Simulation summary

Ir2OsSc (No. 123) by r²SCAN -> conventional cell volume (Z = 1) 60.28 Å³
Sn2CdZnO6 (No. 146) by MACE-MPA-0 (machine-learned potential) -> conventional cell volume (hexagonal axes) 379.7 Å³, number of formula units Z 3
B2 ZnY (No. 221) by SevenNet-l3i5 (machine-learned potential) -> conventional cell volume (Z = 1) 46.01 Å³, volume per atom 23.00 Å³
Ge by GGA-PBE -> conventional cell volume (8 atoms) 191.1 Å³
Ag2Ta2(P2O7)3 (P63/m) by r²SCAN -> conventional cell volume 913.3 Å³, number of formula units Z 2
CsNbO3 (P4mm) by r²SCAN -> conventional cell volume (Z = 1) 90.30 Å³, volume per atom 18.06 Å³
NbSe2Br2 (No. 12) by PET-OMAD-S+D3(BJ) (machine-learned potential) -> conventional cell volume 458.2 Å³, number of atoms in the cell 20, volume per atom 22.91 Å³
WVO4 (No. 119) by GGA-PBEsol -> conventional cell volume (Z = 2) 122.1 Å³, volume per atom 10.18 Å³
α-PbO (No. 129) by HSE06+D3 -> conventional cell volume 76.44 Å³, number of atoms in the cell 4, volume per atom 19.11 Å³
NaCl-type SnAs by GGA-PBEsol -> conventional cell volume 186.0 Å³, number of formula units Z 4, volume per atom 23.25 Å³
TlEr3(C2O4)2(HPO3)4·8H2O (P1) by r²SCAN -> conventional cell volume 608.4 Å³, number of formula units Z 1, volume per atom 10.14 Å³
Hg4SrBa (No. 71) by r²SCAN -> conventional cell volume 366.8 Å³, number of formula units Z 2
CsKAg2O4 (C2) by SCAN+rVV10 -> conventional cell volume (16 atoms) 353.8 Å³, volume per atom 22.11 Å³
WTiRu2O8 (P2/m) by PET-MAD-S 1.6 (machine-learned potential) -> conventional cell volume (12 atoms) 128.7 Å³
Ir4MnNd2As3 (No. 115) by MACE-MPA-0 (machine-learned potential) -> conventional cell volume 182.9 Å³, number of atoms in the cell 10, volume per atom 18.29 Å³
AuScGe (No. 216) by PET-OMat-S (machine-learned potential) -> conventional cell volume 248.9 Å³, number of formula units Z 4, volume per atom 20.74 Å³
BaCaW2S8 (I-4) by SevenNet-0+D3(BJ) (machine-learned potential) -> conventional cell volume (24 atoms) 612.9 Å³
RbCsH2Cl4 (No. 97) by PBEsol+D3(BJ) -> conventional cell volume 403.5 Å³, number of atoms in the cell 16
half-Heusler SnRhNb by r²SCAN -> conventional cell volume (12 atoms) 234.4 Å³, volume per atom 19.53 Å³
Ni2CaGe (No. 166) by r²SCAN -> conventional cell volume (hexagonal axes, 36 atoms) 552.6 Å³
PtPdS2 (No. 53) by r²SCAN -> conventional cell volume 150.1 Å³, number of formula units Z 2
C24H24MnN6O8S2 (P-1) by r2SCAN+rVV10 -> conventional cell volume 592.8 Å³, number of formula units Z 1
Cs2PdH4 (I4/mmm) by AM05 -> conventional cell volume 349.2 Å³, number of formula units Z 2
Cd2CuAs2O8 (No. 2) by SevenNet-l3i5 (machine-learned potential) -> conventional cell volume (Z = 1) 189.2 Å³, volume per atom 14.55 Å³